Simulation summary

Formula  Symmetry  Method  Result
LiAu3Y4  P4/mmm  HSE06  cell volume V (8 atoms) 190.4 Å³
ordered Cd0.5Hg0.5Se  P-4m2  PBE  cell volume V 120.8 Å³; number of atoms in the cell 4
Pb2TiSnO6  Pmm2  MACE-MPA-0 (machine-learned potential)  cell volume V (10 atoms) 137.3 Å³; volume per atom 13.73 Å³
NaSn6Ge24MoTe32  Cm  r²SCAN+rVV10  cell volume V (Z = 2) 3616 Å³; volume per atom 28.25 Å³